{"formula": "Y5In2Bi", "sg": "#140", "xc": "r2SCAN meta-GGA", "principal component of the electric field gradient at the indium site [×10²¹ V/m²]": 9.68, "EFG asymmetry (In)": 0.83, "modulus of the indium nuclear quadrupole coupling e²Qq/h [MHz]": 181, "position of the highest-frequency peak in the indium NQR spectrum [MHz]": 28.4, "principal component of the electric field gradient at the bismuth site [×10²¹ V/m²]": 2.28, "EFG asymmetry (Bi)": 0.00}
{"formula": "Ce2C2Cl", "sg": "C2/c", "xc": "HSE06 hybrid DFT", "maximum magnitude of the atomic-sphere moment μ(Ce) [μB]": 0.91}
{"formula": "W2MoSe2S2Te2", "sg": "#8", "xc": "PET-OMAD-S+D3(BJ) (machine-learned potential)", "Voigt–Reuss–Hill shear modulus [GPa]": 45.59, "VRH-averaged elastic modulus E [GPa]": 113.5, "highest Gamma-point phonon wavenumber of the calculated cell [1/cm]": 401.9, "ΔH_mix relative to W2MoS4Te2 (Cm) and W2MoSe4Te2 (Cm) [meV/atom]": 8.569, "νH": 0.245}
{"formula": "Cu2HgSnTe2Se2", "sg": "#5", "xc": "r2SCAN with spin–orbit coupling", "remark": "The undoped crystal's own electrons and holes change the coefficient by 10 μV/K or more up to 10¹⁹ per cm³ at 300 K, up to 10²⁰ at 600 K and up to 10²⁰ at 900 K, and the second set's often at heavier doping and lower temperature too. Those values, of which some even have their sign reversed, hang on the overlap, and on giving electrons and holes the same relaxation time. r2SCAN can close a real gap. HSE06 gives these bands a gap of 0.27 eV", "S (undoped, third-best conducting axis, 300 K) [μV K⁻¹]": -40, "S (undoped, third-best conducting axis, 600 K) [μV K⁻¹]": -41, "S (undoped, third-best conducting axis, 900 K) [μV K⁻¹]": -36}
{"formula": "MgHf3", "sg": "#139", "xc": "r2SCAN meta-GGA", "DOS at the Fermi level (SOC included) [per eV per atom]": 0.58, "cohesion energy calculated with SO coupling [eV/atom]": 4.85}
{"formula": "CsThS2F", "sg": "P21/m", "xc": "HSE06 hybrid DFT", "calculated Eg (direct) [eV]": 3.90, "bandgap calculated with spin–orbit coupling (SOC) [eV]": 3.88, "calculated smallest direct gap including spin–orbit coupling (SOC) [eV]": 3.88}
{"formula": "NbMnNi2", "sg": "I4/mmm", "xc": "AM05", "ΔEf [eV/atom]": -0.15}
{"formula": "La2HfO5", "sg": "#63", "xc": "r2SCAN meta-GGA", "electron polaron coupling constant α": 2.22, "polaron binding energy E_pol (electron) [meV]": 156, "electron effective mass including polaronic renormalisation [m_e]": 0.94, "Fröhlich electron-phonon coupling parameter for holes": 4.62, "binding energy of the hole polaron [meV]": 339, "average longitudinal optical (LO) phonon energy [meV]": 68}
{"formula": "EuHP4O12", "sg": "P-1", "case": "151Eu Mössbauer spectrum", "xc": "r2SCAN meta-GGA", "Eu Mössbauer isomer shift with respect to EuF3 [mm/s]": 1.6}
{"formula": "MgNiO2", "sg": "#166", "xc": "r2SCAN+U", "ΔEf [eV/atom]": -2.14}
{"formula": "B2 ZrOs", "xc": "r2SCAN meta-GGA", "intraband plasma frequency Ωp [eV]": 4.8, "square root of the mean-square Fermi velocity [×10⁶ m/s]": 0.93, "N(EF) for both spins [per eV per atom]": 0.18, "dimensionless electron–phonon coupling (EPC) strength λ": 0.11, "electron–phonon transport coupling constant λtr": 0.10, "energy below which phonons contribute 50% of the transport coupling constant λtr [meV]": 20}
{"formula": "Pu3Ga", "sg": "#221", "xc": "r2SCAN meta-GGA", "magnetization M [μB per atom]": 4.37}
{"formula": "BaCu(PO4)Cl", "sg": "#19", "xc": "r2SCAN+U", "calculated electronic band gap [eV]": 1.98}
{"formula": "sodium gallate", "sg": "#33", "case": "at T = 600 K", "xc": "r2SCAN meta-GGA", "intragranular κ_lat along the a axis (grain size 100 nm) [W/m-K]": 3.1, "b-axis lattice thermal conductivity of a single 100 nm grain [W/m-K]": 3.8, "phonon thermal conductivity in the c direction inside one 100 nm grain [W/m-K]": 3.6}
{"formula": "K3RbPbP2", "sg": "#160", "xc": "rSCAN", "ΔEf [eV/atom]": -0.18}
{"formula": "Bi2PdO4", "sg": "#130", "case": "(111) facet, top layer half a plane of Bi, then O, O, BiPdO, O, half a plane of Bi and O", "xc": "r2SCAN meta-GGA", "out-of-plane displacement of outer bismuth atoms (positive away from the slab centre) [Å]": -0.31}